rev-vdW-DF2 run on CoAlCl6 (C2) finished: volume per atom = 20.9 Å^3/atom
BLYP run on BaNa2La (P4/mmm) finished: softest optical mode frequency at q = 0 (negative if unstable) = 34.84 cm^-1
r2SCAN meta-GGA run on La2AgZn4Si3 (P-4m2) finished: volume per atom = 19.0 Å^3/atom
r2SCAN meta-GGA run on Ba2Fe3O8 (P-1) finished: Neel temperature = 247 K, paramagnetic Curie temperature θ_p = -627 K
r2SCAN+rVV10 run on Al(111)/BiCuS2(001) stack, coincidence cell 2 (remark: this method failed a lab check: work of separation) finished: work of separation W_sep = 0.881 J m⁻²
r2SCAN + spin-orbit coupling run on Ni4IrCu3 (P2/c) finished: MAE per unit volume = 1.91 MJ/m³, magnetic anisotropy energy (MAE) = 0.22 meV per magnetic atom, magnetic anisotropy field H_K = 13 T, magnetic hardness parameter κ = 4.05, theoretical maximum energy product = 29 kJ/m³, μ₀M_spin = 0.38 T
r2SCAN meta-GGA run on B4 MgSe finished: RMS displacement per Cartesian direction of Mg atoms at 0 K = 6.1 pm, RMS displacement per Cartesian direction of Mg atoms at 300 K = 12.4 pm, RMS displacement per Cartesian direction of Se atoms at 0 K = 4.7 pm, RMS displacement per Cartesian direction of Se atoms at 300 K = 11.5 pm
r2SCAN meta-GGA run on Mg3Ir3Cu2B (P-62m) finished: electronic DOS at the Fermi energy = 0.37 per eV per atom
r2SCAN meta-GGA run on CaCu3Ga2Sb2O12 (Pn-3), evaluated at temperature T = 300 K finished: percentage ratio of third-order to harmonic forces under classical thermal sampling = 14, four-phonon share of heat-carrying phonon scattering in per cent = 5, 100 × κ_C/(κ_P + κ_C) = 9
r2SCAN meta-GGA run on YMg4Ga2 (Cmmm) finished: Y-site V_zz = 2.34 ×10²¹ V/m², Y quadrupolar asymmetry parameter η_Q = 0.03, Ga-site V_zz = 0.68 ×10²¹ V/m², Ga quadrupolar asymmetry parameter η_Q = 0.86, magnitude of the Ga quadrupole coupling constant = 2.81 MHz, position of the highest-frequency peak in the gallium NQR spectrum = 1.57 MHz
r2SCAN meta-GGA run on Mn3PdS6 (R-3) finished: d(log moment)/d(log volume) = 0.86, bulk modulus = 57.5 GPa
r2SCAN meta-GGA run on Cu3(PO4)2 (P-1) finished: Cu 3d orbital occupancy per atom = 9.2, occupied Cu 3d band centre relative to the VBM = -2.13 eV, P 3p orbital occupancy per atom = 1.1, occupied P 3p band centre relative to the VBM = -6.14 eV, O 2p orbital occupancy per atom = 5.1, occupied O 2p band centre relative to the VBM = -4.02 eV